DFT results

Crystal; Symmetry; Functional; Volume by the RPA [Å³ per atom]
CsAgI2; #63; the RPA on the volume (on r2SCAN's orbitals); 39.92